{"formula": "orthorhombic Zr2HfN(010) surface", "sg": "Cmc2_1", "xc": "r²SCAN", "energy of oxygen adsorption with the regularized-restored SCAN (r²SCAN) functional [eV]": -3.479}